Computed values

crystal, space group, case, functional, remark, result
Fe2BC3, "Fmm2, no. 42", -, SCAN+rVV10, -, mean density of states in a window of roughly ±0.4 eV centred on EF 0.348 states/eV per atom; DOS spin polarization near EF -51.84 %; largest local spin magnetic moment μ_spin 2.465 μ_B
Nb4B2SnAs, P-6m2, -, HSE, -, mean density of states in a window of roughly ±0.4 eV centred on EF 0.281 states/eV per atom
MoW2TiSi8, "Pmmm, no. 47", -, r2SCAN+D3(BJ), -, mean density of states in a window of roughly ±0.4 eV centred on EF 0.229 states/eV per atom
GeSi11C2, R3m, -2.4% uniaxial strain along [0001], HSE, -, "mean density of states in a window of roughly ±0.4 eV centred on EF 0.033 states/eV per atom; strain energy 7.832 meV atom⁻¹; σ (uniaxial, tension positive) -6.013 GPa"
ordered Sn1.25Si0.75Pb, "P3m1, no. 156", -, TASK, -, mean density of states in a window of roughly ±0.4 eV centred on EF 0.145 states/eV per atom
C4N5Se3, "P-1, no. 2", -, rVV10, "doubtful: the average over energy may be far from the value at the Fermi level itself, and can even change the other way", mean density of states in a window of roughly ±0.4 eV centred on EF 0.189 states/eV per atom
AuCu5Sn3Bi3, P3m1, "neutral Au interstitial, 36-atom cell", OFR2, -, mean density of states in a window of roughly ±0.4 eV centred on EF 0.383 states/eV per atom
AuPdSrSi2, "I-4m2, no. 119", -, vdW-DF2, -, mean density of states in a window of roughly ±0.4 eV centred on EF 0.471 states/eV per atom
ordered Sr2.5Ca0.5Ag2Zn, "C2/m, no. 12", -, BEEF-vdW, -, mean density of states in a window of roughly ±0.4 eV centred on EF 0.759 states/eV per atom
La2Ir2Ni, C2/m, "Pt substituting for Ir, 1 in 12", GGA-PBEsol, -, mean density of states in a window of roughly ±0.4 eV centred on EF 0.668 states/eV per atom
ZnFeTi4, "P4/mmm, no. 123", "neutral Ti vacancy defect (Vac(Ti)) (13-fold site), supercell size: 24 atoms", TM, -, mean density of states in a window of roughly ±0.4 eV centred on EF 1.021 states/eV per atom
Ni4Pt4Mn3, "Immm, no. 71", "biaxial ε∥ = -1.5%, (001) plane", GGA-PBEsol, not the ground state, "mean density of states in a window of roughly ±0.4 eV centred on EF 1.343 states/eV per atom; largest local spin magnetic moment μ_spin 3.033 μ_B; strain energy 4.819 meV atom⁻¹; average in-plane normal stress (+ tensile, − compressive) -4.943 GPa"
CrMo2Pt6Zn3, Cmmm, -, WC, not the ground state, mean density of states in a window of roughly ±0.4 eV centred on EF 0.580 states/eV per atom; DOS spin polarization near EF 29.05 %; largest local spin magnetic moment μ_spin 2.694 μ_B
TaNbMn, Imma, no spin, GGA-PBEsol, -, mean density of states in a window of roughly ±0.4 eV centred on EF 1.080 states/eV per atom; energy relative to the FM-initialized state 9.22 meV per Mn atom
Ni2RuCoSi2, "Pmn2_1, no. 31", -, PBEsol+SOC, -, mean density of states in a window of roughly ±0.4 eV centred on EF 0.831 states/eV per atom; largest local spin magnetic moment μ_spin 0.757 μ_B; maximum absolute site-resolved orbital moment m_orb 0.041 μ_B
Ir2Ti, "Pnma, no. 62", -, OFR2, -, mean density of states in a window of roughly ±0.4 eV centred on EF 0.637 states/eV per atom; relative total energy (Cmmm phase taken as zero) 44.46 meV atom⁻¹
ZnAu9Mg2, "P4/mmm, no. 123", "neutral Au vacancy defect (Vac(Au)) (site 1 of 4), supercell size: 24 atoms", HSE, -, mean density of states in a window of roughly ±0.4 eV centred on EF 0.219 states/eV per atom
V3Ir, Fm-3m, -, r2SCAN-L, -, mean density of states in a window of roughly ±0.4 eV centred on EF 0.799 states/eV per atom
Cr3GaC2, P63/mmc, +0.5% uniaxial strain along [11-20], GGA-PBEsol, -, "mean density of states in a window of roughly ±0.4 eV centred on EF 0.983 states/eV per atom; DOS spin polarization near EF 6.89 %; largest local spin magnetic moment μ_spin 0.676 μ_B; strain energy 0.206 meV atom⁻¹; σ (uniaxial, tension positive) 1.323 GPa"
ordered SnSi2.5Ge0.5C3, "Cm, no. 8", "Ga-for-Si substitution (Ga(Si)) (site 2 of 5), 10% Ga doping", optB88-vdW, -, mean density of states in a window of roughly ±0.4 eV centred on EF 0.041 states/eV per atom
Ti6NbMoGe4, C2/m, -, r²SCAN, -, mean density of states in a window of roughly ±0.4 eV centred on EF 0.691 states/eV per atom
Pb3Ir2, "P-3m1, no. 164", -, HSE, doubtful: it relaxed to a cell whose proportions differ from the given one's by over 8%, mean density of states in a window of roughly ±0.4 eV centred on EF 0.354 states/eV per atom
AgRuO4, "C2/c, no. 15", "Co-for-Ru substitution (Co(Ru)), 1 in every 4 substituted", HSE, -, mean density of states in a window of roughly ±0.4 eV centred on EF 0.190 states/eV per atom
NiCuMoTi3, "I4/mmm, no. 139", -, HSEsol, -, mean density of states in a window of roughly ±0.4 eV centred on EF 0.771 states/eV per atom
B2 RuAl, Pm-3m, "Mn substituting for Al, 1 in 16", TM, -, mean density of states in a window of roughly ±0.4 eV centred on EF 0.755 states/eV per atom; DOS spin polarization near EF 3.09 %; largest local spin magnetic moment μ_spin 2.457 μ_B
UAsTe, "P4/nmm, no. 129", "P-for-Te substitution (P(Te)), 1 in every 8 substituted", LDA+SOC, -, mean density of states in a window of roughly ±0.4 eV centred on EF 1.884 states/eV per atom; total magnetization of the cell 12.23 μ_B; largest local spin magnetic moment μ_spin 1.526 μ_B; maximum absolute site-resolved orbital moment m_orb 2.579 μ_B
Sc2Ni2Ge3, Cmcm, "-1.5% biaxial strain in the (001) plane, other dimensions held", GGA-PBEsol, -, "mean density of states in a window of roughly ±0.4 eV centred on EF 0.446 states/eV per atom; strain energy 6.649 meV atom⁻¹; average in-plane normal stress (+ tensile, − compressive) -4.784 GPa"
LaPt2ZnAg, F222, -, optPBE-vdW, -, mean density of states in a window of roughly ±0.4 eV centred on EF 0.429 states/eV per atom; frequency of the highest optical mode at Γ in the computed cell 172.8 cm^-1; enthalpy of mixing ΔH_mix from the I4/mmm end members LaPt2Zn2 and LaPt2Ag2 21.78 meV atom⁻¹
β-molybdenum diboride, -, "Cd-for-Mo substitution (Cd(Mo)), 1 in every 8 substituted", TM, -, mean density of states in a window of roughly ±0.4 eV centred on EF 0.255 states/eV per atom
Zr3O5, "C2/c, no. 15", -, r²SCAN, "doubtful: the average over energy may be far from the value at the Fermi level itself, and can even change the other way", mean density of states in a window of roughly ±0.4 eV centred on EF 0.261 states/eV per atom
Sn3V2Se10, "C2/m, no. 12", -, LDA, -, mean density of states in a window of roughly ±0.4 eV centred on EF 0.590 states/eV per atom; DOS spin polarization near EF 44.10 %; largest local spin magnetic moment μ_spin 0.883 μ_B
Au4GeSb3, "Pm-3m, no. 221", "neutral Ge antisite on the Au site (Ge(Au)) (next to 6 Sb), supercell size: 32 atoms", HSE03, doubtful, mean density of states in a window of roughly ±0.4 eV centred on EF 0.429 states/eV per atom